Simulation summary

Q: What does r2SCAN+rVV10 give for potassium iron indium oxide (K2FeInO4) [I-4]?
A: The volume of the conventional unit cell (16 atoms) is 262.6 Å³ and the volume per atom is 16.41 Å³.

Task: estimate the r2SCAN meta-GGA result for AgAlTeS [Cc].
Answer: cell volume V (Z = 4) 409.3 Å³

Task: estimate the r2SCAN+D4 result for WSb2O6 [Pc].
Answer: volume of the unit cell (18 atoms) 252.4 Å³ and volume per atom 14.02 Å³

Task: estimate the PET-OMat-S (machine-learned potential) result for VPt7Si5Ge3 [Pm].
Answer: cell volume 251.9 Å³ and number of atoms in the cell 16

Task: estimate the DFT (PBE) result for intermetallic LiNiAl2 [Fm-3m].
Answer: unit-cell volume (Z = 4) 205.6 Å³

Task: estimate the r2SCAN meta-GGA result for Sr3PtCd5 [C2].
Answer: cell volume V (Z = 4) 987.8 Å³

Q: What does DFT (PBEsol) give for Be2SiO4 [I-42d]?
A: The cell volume V is 227.6 Å³, the number of formula units Z is 4 and the volume per atom is 8.130 Å³.

Task: estimate the r2SCAN meta-GGA result for lanthanum yttrium aluminum oxide (La2YAlO6) [C2/m].
Answer: cell volume 260.8 Å³, number of formula units Z 2 and volume per atom 13.04 Å³

Task: estimate the r2SCAN meta-GGA result for beryllium zinc sulfide (BeZn3S4) [P3m1].
Answer: conventional cell volume 146.5 Å³ and number of formula units Z 1

Q: What does PET-OMAD-S (machine-learned potential) give for intermetallic Cu3Zn2Al5 [Cm]?
A: The unit-cell volume is 290.1 Å³ and the number of atoms in the cell is 20.

Q: What does r2SCAN meta-GGA give for NbPd4Al5 [P4/mmm]?
A: The volume of the unit cell is 146.9 Å³, the number of formula units Z is 1 and the volume per atom is 14.69 Å³.

Task: estimate the r2SCAN+rVV10 result for MgCd4O5 [I-4].
Answer: unit cell volume 302.1 Å³, number of formula units Z 2 and volume per atom 15.11 Å³

Q: What does r2SCAN meta-GGA give for intermetallic SrZn2Au2Al2 [R-3m]?
A: The volume of the unit cell (hexagonal axes) is 432.2 Å³ and the number of atoms in the cell is 21.

Task: estimate the DFT (PBEsol) result for LaV2Al20 [Fd-3m].
Answer: cell volume V 3040 Å³, number of formula units Z 8 and volume per atom 16.52 Å³

Q: What does CHGNet 0.3.0 (machine-learned potential) give for Mg3MnN2O [P4/mmm]?
A: The cell volume is 78.36 Å³, the number of atoms in the cell is 7 and the volume per atom is 11.19 Å³.

Q: What does r2SCAN+rVV10 give for indium selenide (In2Se3) [Pna21]?
A: The volume of the conventional unit cell (20 atoms) is 522.8 Å³.

Q: What does r2SCAN meta-GGA give for manganese niobium nitride (MnNb4N5) [Cmcm]?
A: The cell volume is 423.2 Å³ and the number of atoms in the cell is 40.

Task: estimate the SevenNet-0 (machine-learned potential) result for ordered Mg0.125Hg0.375Zn0.5S [Pm].
Answer: unit-cell volume 368.4 Å³ and number of atoms in the cell 16

Task: estimate the PET-OMat-S (machine-learned potential) result for K2PdS2 [Cmc21].
Answer: cell volume 511.8 Å³ and number of formula units Z 4

Q: What does r2SCAN+rVV10 give for manganese selenide (MnSe2) [P63/mmc] (remark: not the ground state)?
A: The cell volume (Z = 2) is 127.0 Å³ and the volume per atom is 21.17 Å³.

Task: estimate the PBE+U result for sodium gadolinium chloride (Na3GdCl6) [R-3].
Answer: unit cell volume (hexagonal axes) 841.2 Å³, number of formula units Z 3 and volume per atom 28.04 Å³

Q: What does revPBE give for lithium niobium oxide (LiNbO3) [C2/m]?
A: The conventional cell volume is 259.5 Å³ and the number of formula units Z is 4.

Q: What does r2SCAN meta-GGA give for magnesium titanium oxide (Mg11Ti3O14) [R3]?
A: The cell volume (hexagonal axes, 84 atoms) is 794.6 Å³.

Q: What does PET-OMAD-S (machine-learned potential) give for ordered Zr0.75Ti0.25 [Pm-3m]?
A: The cell volume is 83.50 Å³ and the number of atoms in the cell is 4.

Q: What does HSE06 hybrid DFT give for intermetallic Sc4RuAg3 [P4/mmm]?
A: The unit cell volume (Z = 1) is 153.2 Å³.

Q: What does PET-OMat-S (machine-learned potential) give for ordered Al0.875Ga0.125 [Fm-3m]?
A: The unit-cell volume is 532.9 Å³, the number of atoms in the cell is 32 and the volume per atom is 16.65 Å³.

Q: What does rev-vdW-DF2 give for GeSb2SeTe3 [R3m]?
A: The volume of the unit cell (hexagonal axes) is 606.5 Å³ and the number of formula units Z is 3.

Task: estimate the r2SCAN meta-GGA result for intermetallic Ti3AuRh2 [P4/mmm].
Answer: unit cell volume (Z = 1) 93.17 Å³ and volume per atom 15.53 Å³

Q: What does MS0 give for strontium lanthanum tantalum oxide (Sr2LaTaO6) [C2/m]?
A: The volume of the conventional unit cell is 304.3 Å³ and the number of atoms in the cell is 20.

Task: estimate the PET-MAD-S 1.6 (machine-learned potential) result for intermetallic InSc2Zr [P4/mmm].
Answer: cell volume V 92.28 Å³, number of formula units Z 1 and volume per atom 23.07 Å³

Task: estimate the LDA+SOC result for lithium thorium arsenide (Li2ThAs2) [P-3m1].
Answer: volume of the unit cell 106.1 Å³ and number of formula units Z 1

Q: What does r2SCAN meta-GGA give for SnO2 [P3221]?
A: The conventional cell volume (Z = 3) is 149.4 Å³.